With DFT-r2SCAN, we obtain for monoclinic NdSbO4 (P21/c) a strongest infrared line of 346 cm-1, a strongest infrared line's intensity of 800 km/mol, a total infrared intensity of 4963 km/mol and a highest polar longitudinal frequency of 777 cm-1.
Calculations on tetragonal AgAlGeS4 (I-4) with DFT-r2SCAN yield a strongest infrared line of 431 cm-1, a strongest infrared line's intensity of 827 km/mol, a total infrared intensity of 2413 km/mol and a highest polar longitudinal frequency of 471 cm-1.
Calculations on tetragonal LiGeBO4 (I-4) with DFT-r2SCAN yield a strongest infrared line of 924 cm-1, a strongest infrared line's intensity of 2251 km/mol, a total infrared intensity of 5222 km/mol and a highest polar longitudinal frequency of 1095 cm-1.
Calculations on monoclinic ZnBeSe2 (Cm) with DFT-r2SCAN yield a strongest infrared line of 427 cm-1, a strongest infrared line's intensity of 333 km/mol, a total infrared intensity of 1403 km/mol and a highest polar longitudinal frequency of 532 cm-1.